compound; symmetry; functional; remark; result
C15 TaCo2; Fd-3m; DFT (PBEsol); -; "unit-cell volume (Z = 8) 292.6 Å³; volume per atom 12.19 Å³"
tetragonal Eu2ZnGe2OS6; P-421m; vdW-DF-cx; -; "unit-cell volume (Z = 2) 523.4 Å³; volume per atom 21.81 Å³"
monoclinic Lu2TaNbO8; P2; DFT (PBE); -; "unit-cell volume 146.8 Å³; number of atoms in the cell 12"
Sr3ErRhO6; R-3c; r2SCAN+rVV10; -; "unit-cell volume (hexagonal axes) 918.1 Å³; number of formula units Z 6"
Cu4TiS4; I-42m; r2SCAN meta-GGA; -; unit-cell volume (Z = 2) 308.9 Å³
CsBeCl3; Pm-3m; r2SCAN meta-GGA; -; unit-cell volume (Z = 1) 111.8 Å³
tetragonal Zr2PdCu; P4/mmm; DFT (PBEsol); -; unit-cell volume (4 atoms) 69.70 Å³
C6H12Cl2HgN4Te3; P-1; rVV10; -; "unit-cell volume 780.5 Å³; number of formula units Z 2"
cubic perovskite potassium metatantalate; -; PW91; -; "unit-cell volume (Z = 1) 64.68 Å³; volume per atom 12.94 Å³"
tetragonal Zr2IrNi3Si4; P-4m2; r2SCAN meta-GGA; -; "unit-cell volume 139.6 Å³; number of atoms in the cell 10; volume per atom 13.96 Å³"
rhombohedral RbBrF6 (rubidium hexafluoridobromate(V)); R-3; vdW-DF-C09; -; "unit-cell volume (hexagonal axes, 24 atoms) 367.4 Å³; volume per atom 15.31 Å³"
C15 TiCr2; -; HSE06 hybrid DFT; -; "unit-cell volume 311.3 Å³; number of formula units Z 8"
tetragonal HfMnPt2; P4/mmm; r2SCAN meta-GGA; -; unit-cell volume (Z = 1) 66.32 Å³
tetragonal Mn2FePd; P4/mmm; SevenNet-l3i5 (machine-learned potential); -; "unit-cell volume 55.16 Å³; number of formula units Z 1"
Zr2Fe2Ir4CoNi3Ga4; Fmm2; PET-OMat-S (machine-learned potential); -; unit-cell volume (Z = 4) 902.5 Å³
orthorhombic Rh5Cu2; Immm; r2SCAN meta-GGA; -; unit-cell volume (Z = 2) 184.7 Å³
orthorhombic RuNbO4; Cmmm; PW91; -; unit-cell volume (Z = 2) 137.7 Å³
rhombohedral YInSe2; R-3m; r2SCAN meta-GGA; -; unit-cell volume (hexagonal axes, 12 atoms) 343.2 Å³
In2GaAlO6; P-6m2; DFT (PBEsol); -; "unit-cell volume 114.6 Å³; number of atoms in the cell 10; volume per atom 11.46 Å³"
monoclinic CdSnO3 (cadmium metastannate); C2/m; DFT-LDA; -; unit-cell volume (Z = 4) 270.0 Å³
orthorhombic CuAlSeTe; I212121; r2SCAN+D4; -; "unit-cell volume 386.3 Å³; number of formula units Z 4"
face-centered cubic wolfram; -; PET-OMat-S (machine-learned potential); -; "unit-cell volume 65.89 Å³; number of atoms in the cell 4; volume per atom 16.47 Å³"
tetragonal SnPbTe2; P4/mmm; PET-OMAD-S (machine-learned potential); -; "unit-cell volume 129.3 Å³; number of atoms in the cell 4"
monoclinic C8H24Al2N2; P21/c; DFT-LDA; -; "unit-cell volume (72 atoms) 553.3 Å³; volume per atom 7.685 Å³"
fluorite-type cobalt disilicide; -; DFT-LDA; -; unit-cell volume (Z = 4) 147.7 Å³
tetragonal Co3CuAl4; P4/mmm; r2SCAN meta-GGA; -; "unit-cell volume (Z = 1) 93.19 Å³; volume per atom 11.65 Å³"
trigonal KZr2SbTe2; P-3m1; r2SCAN+rVV10; -; unit-cell volume (6 atoms) 174.1 Å³
Cd2Pb2SSe2Te; Amm2; DFT (PBEsol); -; "unit-cell volume 532.2 Å³; number of formula units Z 2"
PbCd2S3; Cmmm; DFT (PBEsol); -; "unit-cell volume 290.7 Å³; number of atoms in the cell 12; volume per atom 24.23 Å³"
orthorhombic C2H3P; Cmc21; rVV10; doubtful: two programs disagree under rVV10; "unit-cell volume (24 atoms) 310.9 Å³; volume per atom 12.96 Å³"
hexagonal CePdAs; P63/mmc; r2SCAN+rVV10; -; "unit-cell volume 128.7 Å³; number of formula units Z 2"
orthorhombic CsPdPtGe2; F222; r2SCAN meta-GGA; -; "unit-cell volume (20 atoms) 521.4 Å³; volume per atom 26.07 Å³"